crystal, symmetry, method, remark, result
NaCuFe2O4, C2, r²SCAN, -, cell volume (Z = 4) 438.1 Å³
Cs2CN2, C2/m, r²SCAN, -, cell volume (10 atoms) 242.1 Å³; volume per atom 24.21 Å³
LaC3O6H3, R3m, PBEsol, -, cell volume (hexagonal axes) 409.3 Å³; number of atoms in the cell 39; volume per atom 10.49 Å³
Ca4Rh, I41/amd, r²SCAN, -, cell volume (20 atoms) 680.2 Å³; volume per atom 34.01 Å³
T′-La2CuO4, I4/mmm, MACE-MPA-0 (machine-learned potential), -, cell volume 205.4 Å³; number of formula units Z 2; volume per atom 14.67 Å³
Ru2AgGa4, I4/mmm, PBEsol, -, cell volume 216.7 Å³; number of atoms in the cell 14
CaCrRh2, P4/mmm, r²SCAN, doubtful, cell volume 65.75 Å³; number of atoms in the cell 4
RuCo3Si8, C2/m, PBE, -, cell volume (Z = 2) 321.7 Å³
ScPd2Ge, Pnma, r²SCAN, -, cell volume (16 atoms) 268.2 Å³
ordered Cd0.25Hg0.75S0.5Te0.5, R3m, vdW-DF2, -, cell volume (hexagonal axes) 836.6 Å³; number of atoms in the cell 24
Rh2CuAl4, I4/mmm, r²SCAN, -, cell volume 198.6 Å³; number of formula units Z 2; volume per atom 14.19 Å³
ordered Mg0.5Zn0.5O, P4/mmm, r²SCAN, -, cell volume (4 atoms) 38.17 Å³
WMoSe4, P21/m, PBE+D3(BJ), -, cell volume 243.4 Å³; number of formula units Z 2
Co2SiGe2, P-3m1, LDA, -, cell volume 62.40 Å³; number of formula units Z 1; volume per atom 12.48 Å³
NaSbSe2, Cc, r²SCAN, -, cell volume (16 atoms) 453.0 Å³
ordered Sc0.5In0.5N, P4/mmm, r²SCAN, -, cell volume (4 atoms) 48.48 Å³; volume per atom 12.12 Å³
Ti2Pd2Zn3, C2/m, r²SCAN, -, cell volume 213.1 Å³; number of atoms in the cell 14
SnSi2O6, C2, rigid-ion Morse (force field), -, cell volume (18 atoms) 266.8 Å³
HfTe, I41md, HSE06, -, cell volume 184.0 Å³; number of atoms in the cell 8
CsCl-type NiAl, -, r²SCAN, -, cell volume (2 atoms) 23.45 Å³
Mg2In2Se5, P-3m1, r²SCAN+D3(BJ), -, cell volume (9 atoms) 229.0 Å³
BaSr2GaO4F, I4/mcm, r²SCAN, -, cell volume (Z = 4) 546.9 Å³
WNbS2Se2, P3m1, rVV10, -, cell volume (6 atoms) 124.0 Å³
Na2Mn3TaO8, R-3m, MACE-MPA-0 (machine-learned potential), not the ground state, "cell volume (hexagonal axes, Z = 3) 532.3 Å³"
ordered ZnTe0.25Se0.75, P-43m, MACE-MPA-0 (machine-learned potential), -, cell volume 202.1 Å³; number of atoms in the cell 8; volume per atom 25.26 Å³
Cd7S5SeTe, R3m, r²SCAN, -, "cell volume (hexagonal axes, 42 atoms) 1146 Å³"
TiMoN, P4/mmm, SCAN+rVV10, -, cell volume 35.77 Å³; number of atoms in the cell 3
GeC3Si4O16, C2, MACE-MPA-0 (machine-learned potential), -, cell volume 569.1 Å³; number of atoms in the cell 48; volume per atom 11.86 Å³
IrPtPdSi3, P4mm, PBEsol, -, cell volume (Z = 1) 82.64 Å³
Cu2ZnTiS4, Pmn21, PBEsol, -, cell volume 296.1 Å³; number of formula units Z 2; volume per atom 18.51 Å³
PoO2, Fm-3m, HSE06, -, cell volume 159.6 Å³; number of atoms in the cell 12
MgGeF4, Pmn21, rev-vdW-DF2, -, cell volume 142.2 Å³; number of formula units Z 2; volume per atom 11.85 Å³